Simulation summary

C₃Hf₂N₃Ti₄ (Cm, no. 8)
functional: MACE-MPA-0 (machine-learned potential)
cell volume: 254.6 Å³
number of formula units Z: 2

As₄CaMgZn₄ (P2/m, no. 10)
functional: LDA+U
unit cell volume: 185.3 Å³
number of formula units Z: 1